Simulation summary

We ran r2SCAN on the (211) surface of CuSe (space group F-43m) (slab: large) and found that its E_ads of COOH (r2SCAN) is -0.58 eV.